Simulation summary

r2SCAN+rVV10 gives ZrBrCl in C2/m a volume of the conventional unit cell (Z = 4) of 286.7 Å³.